tetragonal HfZn3Zr4 [No. 123]
functional: PET-OMat-S (machine-learned potential)
atomic volume: 19.8 Å³ per atom

P-31m SrSb2O6(10-12) on Pnna GeAsSe(001)
functional: r2SCAN+rVV10
work of separation (WoS): 0.353 J/m2
shortest interatomic distance across the interface: 2.95 Å
dipole-induced potential shift at the interface: 0.713 eV

NaCuMnSe2 [Cm], Pb substituting for Cu, 1 in 6
functional: r²SCAN
total magnetization of the cell: 1 μ_B
largest local spin magnetic moment μ_spin: 4.339 μ_B

tetragonal Al4CuTi [No. 139]
functional: PBEsol
magnetization M: 0.00 μB/atom

monoclinic Fe2NbSb2Ta [No. 6]
functional: r2SCAN shifted to the HSE06 gap
n(0): 4.28
optical permittivity ε_opt: 18.3
refractive index at 589 nm: 5.58
long-wavelength refractive-index anisotropy: 0.002
optical anisotropy Δn (589 nm): 0.007
lowest photon energy with direct absorption coefficient α_dir ≥ 1 μm⁻¹: 2.09 eV

SrS(100)/tetragonal HfO2(100) stack
functional: r2SCAN+rVV10
work of separation (WoS): 0.95 J/m2
shortest interatomic distance across the interface: 2.47 Å
dipole-induced potential shift at the interface: -0.38 eV

C13H12CrO5 [P-1]
functional: r2SCAN+rVV10
m_e*[001]: 5.2 m0
effective electron mass at 11° to the a direction: 7.6 m0
electron effective mass at 8° from the normal to the ac plane: 35 m0

Ba2Pd4Ga3Sn [P-4m2]
functional: r²SCAN
main component V_zz of the EFG tensor at Ba: -1.14 ×10²¹ V/m²
Ba-site field-gradient asymmetry parameter: 0.00
magnitude of e²qQ/h at the Ba site: 6.52 MHz
Ba NQR frequency ν_NQR (highest line): 3.26 MHz
main component V_zz of the EFG tensor at Sn: -11.5 ×10²¹ V/m²
Sn-site field-gradient asymmetry parameter: 0.00